{"formula": "Sr₂InF₇", "sg": "P2₁/c, no. 14", "case": "n-type conduction", "xc": "HSE06 with spin–orbit coupling", "Seebeck coefficient at 900 K (doping 1e+18 per cm³) [μV/K]": -567, "Seebeck coefficient at 900 K (doping 1e+19 per cm³) [μV/K]": -370, "Seebeck coefficient at 900 K (doping 1e+20 per cm³) [μV/K]": -184}
{"formula": "TiW₂Mn", "sg": "F-43m, no. 216", "xc": "DFT-r2SCAN", "density [g/cm³]": 13.06, "energy above competing phases [meV/atom]": 101, "cohesive energy [eV/atom]": 5.96, "states at Fermi level [per eV per atom]": 0.55}
{"formula": "TaRu3", "sg": "P-6m2", "case": "neutral Ta vacancy, Ta-rich", "xc": "DFT-r2SCAN", "unrelaxed formation energy [eV]": 2.02, "change of net moment [μB]": 0.0}
{"formula": "BaCrVOS2", "sg": "Imma", "xc": "DFT-r2SCAN", "largest atomic moment [μB]": 2.84, "magnetisation [T]": 0.00, "size of the spin polarisation at Fermi level [%]": 0.00, "lead of parallel spins over the best other order [meV per magnetic atom]": -287.5}
{"formula": "W₂SnS₄Se₂", "case": "isolated sheet", "xc": "HSEsol", "remark": "doubtful", "electron affinity [eV]": 5.10}
{"formula": "Li2ZnSn", "sg": "Fm-3m", "xc": "DFT-r2SCAN", "reflectance (450 nm) [%]": 79, "reflectance (550 nm) [%]": 79, "reflectance (633 nm) [%]": 73, "reflectance (650 nm) [%]": 70}
{"formula": "Cu2Ge", "sg": "Pnma", "xc": "anisotropic Eliashberg theory in r2SCAN", "superconducting temperature by anisotropic Eliashberg theory in r2SCAN [K]": 1.5}
{"formula": "Ag₂O(110) [Pn-3m] on PtAs₂(110) [Pa-3]", "xc": "r2SCAN+rVV10", "work of separation [J/m²]": 1.42, "shortest distance across [Å]": 1.75, "interface dipole [eV]": -0.219}
{"formula": "NaCaCeF₆", "sg": "P3, no. 143", "xc": "r2SCAN+U", "mean Bader charge (Na) [e]": 0.91, "mean Bader charge (Ca) [e]": 1.70, "mean Bader charge (Ce) [e]": 2.35, "mean Bader charge (F) [e]": -0.83}
{"formula": "CdAsP", "sg": "I2₁2₁2₁, no. 24", "xc": "DFT-r2SCAN", "vibrational free energy (50 K) [meV/atom]": 33, "vibrational free energy (100 K) [meV/atom]": 28, "vibrational free energy (200 K) [meV/atom]": 8, "vibrational free energy (298 K) [meV/atom]": -24, "vibrational free energy (600 K) [meV/atom]": -161, "vibrational free energy (1000 K) [meV/atom]": -402}
{"formula": "LiCd₂InS₄", "sg": "Cm, no. 8", "xc": "r2SCAN shifted to the HSE06 gap", "calculated onset above band gap [eV]": 0.09, "onset of direct absorption at 10 per μm [eV]": 3.87, "direct absorption at 589 nm [per μm]": 0.00, "efficiency of an ideal solar cell 0.5 μm thick by direct absorption [%]": 13.5}
{"formula": "Sc₂MgAu₄Zn", "sg": "R-3m, no. 166", "xc": "DFT-r2SCAN", "wavelength (dip in reflectance) [nm]": 440, "reflectance (dip in reflectance) [%]": 38}
{"formula": "P63/mmc V2GaC(0001) on P63/m Si3N4(10-10)", "xc": "r2SCAN+rVV10", "shortest distance across [Å]": 2.03, "interface dipole [eV]": -0.541}
{"formula": "ScHBr₂", "sg": "P6₃/mmc, no. 194", "case": "lattice fixed to that of LuHBr₂", "xc": "HSE06+D3(BJ)", "calculated band gap [eV]": 3.51}
{"formula": "TiSn7O16", "sg": "Immm", "case": "at 300 K", "xc": "DFT-r2SCAN", "lattice thermal conductivity [W/(m K)]": 23, "isotopically pure lattice thermal conductivity [W/(m K)]": 24, "lattice thermal conductivity in 100 nm grains [W/(m K)]": 13, "lattice thermal diffusivity [mm²/s]": 9.1, "isochoric heat capacity [MJ/(m³ K)]": 2.59, "heat capacity weighted anharmonic linewidth percent of frequency": 1.0}
{"formula": "SiN2", "sg": "Pa-3", "xc": "r2SCAN+rVV10", "density [g/cm³]": 4.27, "energy above competing phases [meV/atom]": 326, "cohesive energy [eV/atom]": 5.53}
{"formula": "romarchite (stannous oxide)", "case": "nearest-neighbor K_{Sn}–N_{O} pair", "xc": "DFT-r2SCAN", "binding energy (positive if they attract) (K_Sn(-1) + N_O(-1) → K_Sn–N_O(-2)) [eV]": -0.83}
{"formula": "InYAl2N4", "sg": "P3m1", "xc": "HSE03", "calculated band gap [eV]": 2.21}
{"formula": "Cd₂P₂Se₆ (cadmium phosphorus triselenide)", "sg": "R-3, no. 148", "xc": "r2SCAN+rVV10", "elastic constant (C11) [GPa]": 86.5, "elastic constant (C12) [GPa]": 30.8, "elastic constant (C13) [GPa]": 9.6, "elastic constant (C33) [GPa]": 28.6, "elastic constant (C44) [GPa]": 8.9, "elastic constant (C14) [GPa]": -0.3}
{"formula": "Rb₂Si₂O₅ (rubidium disilicate)", "sg": "C2/c, no. 15", "case": "n-type conduction", "xc": "r2SCAN with spin–orbit coupling", "Seebeck coefficient at 900 K (doping 1e+18 per cm³) [μV/K]": -545, "Seebeck coefficient at 900 K (doping 1e+19 per cm³) [μV/K]": -348, "Seebeck coefficient at 900 K (doping 1e+20 per cm³) [μV/K]": -162}
{"formula": "ilmenite-type LN", "case": "W_{Nb} center", "xc": "DD-RSH-CAM", "remark": "further charges may be stable", "transition level above valence band (+1/-1) [eV]": 5.12, "transition level below conduction band (+1/-1) [eV]": 1.72, "transition level above valence band (-1/-3) [eV]": 5.87, "transition level below conduction band (-1/-3) [eV]": 0.98}
{"formula": "largely disordered RuSc on amorphous ZrO2 with 2 O/nm² between them", "xc": "r2SCAN with HSE06 band edges", "remark": "a learned potential made the glass; doubtful", "hole barrier [eV]": 4.252}
{"formula": "Ba2Ag2ZnO2Se2", "sg": "I4/mmm", "xc": "DFT (LDA)", "volume [Å³ per atom]": 18.8}
{"formula": "monoclinic indium tantalate", "case": "(001) plane strained biaxially by +1%, remaining dimensions unchanged", "xc": "DFT-HSE06", "lowest optical phonon at the zone centre (negative if imaginary) [cm⁻¹]": 105.7}
{"formula": "Ca₄MgSn₅F₃₀", "sg": "P-1, no. 2", "case": "(-211) face, against: CdTe", "xc": "HSE06, as a correction to r2SCAN+rVV10", "surface ionisation energy by HSE06 [eV]": 11.45, "surface electron affinity by HSE06 [eV]": 3.78}
{"formula": "Zn₃AsIBr₂", "sg": "Pm, no. 6", "xc": "r2SCAN+rVV10", "energy above hull [meV/atom]": 2, "cohesive energy [eV/atom]": 2.44, "density [g/cm³]": 4.67, "formation energy with spin-orbit coupling [eV/atom]": -0.645}
{"formula": "Ba₁₃LaAcSn₁₃O₄₂", "sg": "P1, no. 1", "xc": "B3LYP", "volume [Å³ per atom]": 14.8}
{"formula": "YSc₂CuAl₃Ge₂", "sg": "Amm2, no. 38", "xc": "DFT-r2SCAN", "plasma frequency [eV]": 3.47, "rms Fermi velocity [×10⁵ m/s]": 4.52, "resistivity times mean free path [×10⁻¹⁶ Ω m²]": 19.1, "lowest plasma frequency [eV]": 2.89, "highest plasma frequency [eV]": 3.80, "resistivity times mean free path along best axis [×10⁻¹⁶ Ω m²]": 16.4}
{"formula": "Tc2ZnSi3", "sg": "Amm2", "xc": "the RPA on the bulk modulus (on r2SCAN's orbitals)", "bulk modulus by the RPA [GPa]": 212}
{"formula": "HfTiGe", "sg": "I4/mmm, no. 139", "xc": "DFT-PBEsol", "density of states within about 0.2 eV of the Fermi level [states/eV per atom]": 0.869, "shear modulus (Hill average) [GPa]": 70.01, "Young's modulus (Hill average) [GPa]": 180.3, "elastic constant C11 [GPa]": 185.8, "elastic constant C12 [GPa]": 136.8, "elastic constant C13 [GPa]": 83.92}
{"formula": "anti-ReO3 copper(I) nitride", "xc": "DFT-r2SCAN", "field gradient Vzz (Cu) [×10²¹ V/m²]": -7.04, "field gradient's asymmetry (Cu)": 0.00, "quadrupole coupling size (Cu) [MHz]": 37.5, "highest NQR line (Cu) [MHz]": 18.7, "field gradient Vzz (N) [×10²¹ V/m²]": 0.00}
{"formula": "Ag₁₃Ga₂", "sg": "P-1, no. 2", "xc": "r2SCAN+rVV10", "density [g/cm³]": 10.19, "energy above competing phases [meV/atom]": 12, "cohesive energy [eV/atom]": 3.15, "states at Fermi level [per eV per atom]": 0.26}